Simulation summary

Calculations on orthorhombic MnCo₂ [Cmcm, #63] with MEAM (force field) yield a cell volume V of 135.0 Å³ and a number of formula units Z of 4.
Calculations on trigonal SiSn [P3m1, #156] with DFT-PBE yield a unit cell volume of 166.5 Å³, a number of atoms in the cell of 6 and a volume per atom of 27.75 Å³.
Calculations on InAl2P2Sb [I-4m2] with DFT (LDA) yield a cell volume V (12 atoms) of 289.2 Å³ and a volume per atom of 24.10 Å³.
With DFT (LDA), we obtain for orthorhombic ZrFeP [Pnma, #62] a unit cell volume of 160.2 Å³, a number of formula units Z of 4 and a volume per atom of 13.35 Å³.
Calculations on tetragonal BaFe₂Se₄ [I4/m, #87] with DFT-r2SCAN (remark: not the ground state; doubtful) yield a unit cell volume of 326.3 Å³, a number of atoms in the cell of 14 and a volume per atom of 23.31 Å³.
Calculations on monoclinic SrCaSc₂O₅ [P2₁/m, #11] with DFT-r2SCAN yield a unit-cell volume of 469.1 Å³ and a number of formula units Z of 4.
With DFT-r2SCAN, we obtain for hexagonal Ba₂Ga₃Si [P6/mmm, #191] a unit cell volume (Z = 2) of 333.6 Å³.
With revPBE0, we obtain for RbScMnCl6 [P312] a volume of the unit cell (9 atoms) of 289.7 Å³ and a volume per atom of 32.18 Å³.
Calculations on trigonal MnScSb₂ [P3̄m1, #164] with DFT-PBEsol yield a unit-cell volume (4 atoms) of 86.44 Å³ and a volume per atom of 21.61 Å³.
With r²SCAN+D3(BJ), we obtain for C16H4F6P2S2 [P-1] a unit-cell volume (30 atoms) of 368.6 Å³.
With DFT-r2SCAN, we obtain for BaS [P63/mmc] a conventional cell volume of 263.6 Å³, a number of atoms in the cell of 8 and a volume per atom of 32.95 Å³.
With DFT-PBEsol, we obtain for trigonal Sn₂Pb₂SSe₃ [P3m1, #156] a volume of the conventional unit cell of 264.8 Å³, a number of formula units Z of 1 and a volume per atom of 33.09 Å³.